Calculated properties

crystal, symmetry, method, result
Ti3VMo, P2_1/m, r2SCAN, field gradient Vzz (V) 0.98 ×10²¹ V/m²; field gradient's asymmetry (V) 0.67; quadrupole coupling size (V) 1.23 MHz; highest NQR line (V) 0.251 MHz; field gradient Vzz (Mo) 1.06 ×10²¹ V/m²; field gradient's asymmetry (Mo) 0.41
Cs2ZrCl6, Fm-3m, r2SCAN+rVV10, field gradient Vzz (Cs) 0.00 ×10²¹ V/m²; field gradient Vzz (Zr) 0.00 ×10²¹ V/m²; field gradient Vzz (Cl) 4.35 ×10²¹ V/m²; field gradient's asymmetry (Cl) 0.00; quadrupole coupling size (Cl) 8.59 MHz; highest NQR line (Cl) 4.30 MHz
Ba2SrCaNi, P4/mmm, r2SCAN, field gradient Vzz (Ca) -3.37 ×10²¹ V/m²; field gradient's asymmetry (Ca) 0.00; quadrupole coupling size (Ca) 3.32 MHz; highest NQR line (Ca) 0.712 MHz
TlPbHgCl5, C2/c, r2SCAN+rVV10, field gradient Vzz (Tl) 12.6 ×10²¹ V/m²; field gradient Vzz (Pb) -16.1 ×10²¹ V/m²; field gradient's asymmetry (Pb) 0.05
Ca2PtP, Amm2, r2SCAN, field gradient Vzz (P) -4.01 ×10²¹ V/m²; field gradient's asymmetry (P) 0.12
SrCa2P, R-3m, r2SCAN+rVV10, field gradient Vzz (P) 2.90 ×10²¹ V/m²; field gradient's asymmetry (P) 0.00
BaBiVO5, P-1, r2SCAN, field gradient Vzz (Ba) 8.28 ×10²¹ V/m²; field gradient's asymmetry (Ba) 0.25; quadrupole coupling size (Ba) 47.2 MHz; highest NQR line (Ba) 23.9 MHz; field gradient Vzz (Bi) -77.0 ×10²¹ V/m²; field gradient's asymmetry (Bi) 0.37
CaPdGa2Al, Imm2, r2SCAN, field gradient Vzz (Ca) 1.91 ×10²¹ V/m²; field gradient's asymmetry (Ca) 0.02; quadrupole coupling size (Ca) 1.88 MHz; highest NQR line (Ca) 0.404 MHz; field gradient Vzz (Pd) 3.52 ×10²¹ V/m²; field gradient's asymmetry (Pd) 0.98
NpMoO4(OH)2, P-1, r2SCAN+U, field gradient Vzz (Mo) -19.6 ×10²¹ V/m²; field gradient's asymmetry (Mo) 0.27; quadrupole coupling size (Mo) 10.4 MHz; highest NQR line (Mo) 3.08 MHz; field gradient Vzz (H) 3.94 ×10²¹ V/m²; field gradient's asymmetry (H) 0.07
BaCoAgP, P4/nmm, r2SCAN, field gradient Vzz (Ba) -13.8 ×10²¹ V/m²; field gradient's asymmetry (Ba) 0.00; quadrupole coupling size (Ba) 78.9 MHz; highest NQR line (Ba) 39.4 MHz; field gradient Vzz (Co) -2.51 ×10²¹ V/m²; field gradient's asymmetry (Co) 0.00
Ba5Ti4TaO15, Cmmm, r2SCAN+U, field gradient Vzz (Ta) 13.9 ×10²¹ V/m²; field gradient's asymmetry (Ta) 0.02; quadrupole coupling size (Ta) 1066 MHz; highest NQR line (Ta) 228 MHz
YZrCu4Si4, P4/mmm, r2SCAN, field gradient Vzz (Cu) -0.80 ×10²¹ V/m²; field gradient's asymmetry (Cu) 0.27; quadrupole coupling size (Cu) 4.24 MHz; highest NQR line (Cu) 2.14 MHz
LaPtGa2Al4, P4/mmm, r2SCAN, field gradient Vzz (La) 8.13 ×10²¹ V/m²; field gradient's asymmetry (La) 0.00; quadrupole coupling size (La) 40.5 MHz; highest NQR line (La) 8.68 MHz; field gradient Vzz (Ga) -0.98 ×10²¹ V/m²; field gradient's asymmetry (Ga) 0.00
CuGeON, Pmc2_1, r2SCAN, field gradient Vzz (N) -4.39 ×10²¹ V/m²; field gradient's asymmetry (N) 0.62; quadrupole coupling size (N) 2.17 MHz; highest NQR line (N) 1.96 MHz
BaZrAs, P4/nmm, r2SCAN+rVV10, field gradient Vzz (Ba) -4.99 ×10²¹ V/m²; field gradient's asymmetry (Ba) 0.02; quadrupole coupling size (Ba) 28.5 MHz; highest NQR line (Ba) 14.2 MHz; field gradient Vzz (Zr) 1.89 ×10²¹ V/m²
CaLa2Ir9, R-3m, r2SCAN, field gradient Vzz (Ca) 3.37 ×10²¹ V/m²; field gradient's asymmetry (Ca) 0.00; quadrupole coupling size (Ca) 3.32 MHz; highest NQR line (Ca) 0.712 MHz; field gradient's asymmetry (La) 0.00